Simulation summary

At the DFT (PBEsol) level, the (010) facet of Ti$_2$VSi$_3$ [Amm2] (7.5 Å thick film) shows a specific surface energy of 2.28 J m-2.

According to hybrid DFT (HSE06), the (100) facet of SrAuIn [Pnma] (3.8 Å thick film) (remark: doubtful: it includes the strain energy of another functional's geometry) has a specific surface energy of 0.77 J m-2.

At the DFT (r2SCAN) level, the (111) surface of TiNbRu2 [Cmmm] shows a specific surface energy of 2.57 J m-2.

According to DFT (r2SCAN), the (0001) facet of HoCd$_2$ [P6/mmm] (outermost layer half a plane of Ho, subsurface 2 Cd) has a specific surface energy of 1.07 J m-2.

At the EAM (force field) level, the (11$\bar{2}$0) facet of PtAu$_2$ [P$\bar{3}$m1] (5.7 Å thick film) shows a specific surface energy of 0.75 J m-2.

According to DFT (r2SCAN), the (0 1 0) facet of ZnB₃O₄(OH)₃ [P2₁/c] (B termination above OH) has a specific surface energy of 0.43 J m-2.

According to MACE-MPA-0 (machine-learned potential), the (11-20) surface of MgBiO3 [R-3] (5.6 Å film) has a specific surface energy of 0.47 J m-2.

According to hybrid DFT (HSE06), the (110) facet of CaIn$_2$SnBi$_2$ [Pmc2$_1$] (8.5 Å thick film) (remark: doubtful: it includes the strain energy of another functional's geometry) has a specific surface energy of 0.32 J m-2.

At the DFT (r2SCAN) level, the (111) surface of CoNiB2 [Amm2] shows a specific surface energy of 1.89 J m-2.

According to DFT (r2SCAN), the (120) surface of Zr3Sb [P42/n] has a specific surface energy of 1.52 J m-2.

At the DFT (r2SCAN) level, the (110) facet of La$_2$MgCu$_2$ [P4/mbm] (outermost layer half a plane of Mg, subsurface La) shows a specific surface energy of 0.99 J m-2.

At the DFT (r2SCAN) level, the (110) surface of InGa31O48 [P1] shows a specific surface energy of 1.40 J m-2.